Crystal & Space group & System & Functional & Remark & Result \\
\hline
Rb2SeF4Br2 & I4/mmm & - & vdW-DF3-opt2 & doubtful & orientationally averaged effective hole mass (harmonic average) 0.595 m_e \\
CaRb2H4 & I4/mmm & - & LDA & - & orientationally averaged effective hole mass (harmonic average) 1.265 m_e \\
SrGeF & R-3m & - & PBEsol+D3 & - & orientationally averaged effective hole mass (harmonic average) 1.030 m_e; VRH shear modulus G 37.08 GPa; E_Hill 92.74 GPa; elastic stiffness coefficient c11 116.7 GPa; elastic stiffness coefficient c12 44.44 GPa \\
CsGeN & P4/nmm & - & r²SCAN+SOC & - & orientationally averaged effective hole mass (harmonic average) 2.296 m_e \\
Ag2SnSeTe2 & Cmc21 & - & HISS & doubtful & orientationally averaged effective hole mass (harmonic average) 0.498 m_e \\
Mg5CaSe6 & C2/m & +1.6% biaxial strain parallel to (100), zero out-of-plane strain & WC & - & orientationally averaged effective hole mass (harmonic average) 0.367 m_e; E_strained − E_unstrained 4.992 meV/atom; average in-plane stress (σ_xx + σ_yy)/2 (tensile > 0) 2.261 GPa \\
AlIn2As3 & C222_1 & - & WC & - & orientationally averaged effective hole mass (harmonic average) 0.086 m_e \\
GaAuBe2Se4 & I-42m & - & PBEsol+D3(BJ) & - & orientationally averaged effective hole mass (harmonic average) 0.271 m_e; VRH shear modulus G 30.58 GPa; E_Hill 81.26 GPa; elastic stiffness coefficient c11 105.4 GPa; elastic stiffness coefficient c12 62.17 GPa \\
RhRbNa2Cl6 & R3 & - & r²SCAN+D3(BJ) & doubtful & orientationally averaged effective hole mass (harmonic average) 4.151 m_e \\
BiK2SbS2Te2 & P2_1/m & 2/2 SL & r²SCAN & doubtful & orientationally averaged effective hole mass (harmonic average) 0.934 m_e \\
GeTiO3 & P4mm & pressurized to 8 GPa & SCAN & - & orientationally averaged effective hole mass (harmonic average) 0.570 m_e \\
SrN6 & P2_1/m & - & r²SCAN & - & orientationally averaged effective hole mass (harmonic average) 3.348 m_e; VRH shear modulus G 15.04 GPa; E_Hill 40.69 GPa; Hill-averaged Poisson ratio 0.352; longitudinal sound speed in the polycrystalline material 4.812 km/s \\
As2Se3 (diarsenic triselenide) & Pnma & - & rev-vdW-DF2 & - & orientationally averaged effective hole mass (harmonic average) 0.333 m_e \\
ordered Sn1.5SiGe0.5N4 & Cm & pressurized to 5 GPa & LDA & - & orientationally averaged effective hole mass (harmonic average) 0.709 m_e \\
RbCN & Pmmn & - & GGA-PBEsol & - & orientationally averaged effective hole mass (harmonic average) 3.352 m_e; VRH shear modulus G 4.32 GPa; E_Hill 11.82 GPa; Hill-averaged Poisson ratio 0.368; longitudinal sound speed in the polycrystalline material 2.930 km/s \\
CdPb3SeTe3 & Cm & (001) biaxial strain, ε = +1% & GLLB-SC & - & orientationally averaged effective hole mass (harmonic average) 0.328 m_e \\
SnMgCs2Te4 & I-42m & - & PBEsol+D3(BJ) & - & orientationally averaged effective hole mass (harmonic average) 0.528 m_e \\
SnCaSr & F-43m & - & HSE & doubtful & orientationally averaged effective hole mass (harmonic average) 1.360 m_e \\
SnTiHf2S8 & C2/m & two-dimensional crystal, 2 ML & optB88-vdW & - & orientationally averaged effective hole mass (harmonic average) 0.346 m_e \\
Ag2SrSiS3Se & P1 & - & GGA-PBEsol & - & orientationally averaged effective hole mass (harmonic average) 0.354 m_e; VRH shear modulus G 17.74 GPa; E_Hill 47.64 GPa; Hill-averaged Poisson ratio 0.343; longitudinal sound speed in the polycrystalline material 3.929 km/s \\
C17H15NO4 & P1 & - & r²SCAN+D3(BJ) & doubtful & orientationally averaged effective hole mass (harmonic average) 5.618 m_e \\
Al5InAs6 & C222 & - & r²SCAN & - & orientationally averaged effective hole mass (harmonic average) 0.249 m_e; VRH shear modulus G 41.94 GPa; E_Hill 105.6 GPa; Hill-averaged Poisson ratio 0.259; empirically predicted hardness H_V 6.333 GPa \\
ordered Mg0.5Cd0.5O & R3m & - & WC & doubtful & orientationally averaged effective hole mass (harmonic average) 0.588 m_e \\
KCdTlCl6 & P312 & - & r²SCAN+SOC & doubtful & orientationally averaged effective hole mass (harmonic average) 3.356 m_e \\
KNaCa2Br6 & R3 & - & GGA-PBEsol & - & orientationally averaged effective hole mass (harmonic average) 1.002 m_e; VRH shear modulus G 8.06 GPa; E_Hill 21.56 GPa; elastic stiffness coefficient c11 33.14 GPa; elastic stiffness coefficient c12 18.47 GPa; elastic stiffness coefficient c13 17.31 GPa \\
ordered InAsS0.5Te2.5 & R3m & - & r²SCAN+rVV10 & doubtful: the gap is so narrow that the bands may be inverted & orientationally averaged effective hole mass (harmonic average) 0.627 m_e \\
ordered Mg0.5Cd0.5InCl3 & R3 & - & LDA & - & orientationally averaged effective hole mass (harmonic average) 1.364 m_e \\
ordered YAgHf0.5Zr0.5S4 & C2/m & - & GGA-PBEsol & - & orientationally averaged effective hole mass (harmonic average) 0.391 m_e \\
CrTiSi3C5 & P3m1 & - & HSE & - & orientationally averaged effective hole mass (harmonic average) 0.754 m_e; VRH shear modulus G 102.1 GPa; E_Hill 262.7 GPa; elastic stiffness coefficient c11 402.6 GPa; elastic stiffness coefficient c12 120.4 GPa; elastic stiffness coefficient c13 101.4 GPa \\
AgK2Rb3Sb2 & R-3m & - & r²SCAN & doubtful & orientationally averaged effective hole mass (harmonic average) 1.060 m_e \\
ZrTiO4 & P-421m & -1% uniaxial strain along [001] & LDA & - & orientationally averaged effective hole mass (harmonic average) 2.505 m_e \\
BaPbMgO2Br2 & Cm & - & r²SCAN & - & orientationally averaged effective hole mass (harmonic average) 1.968 m_e \\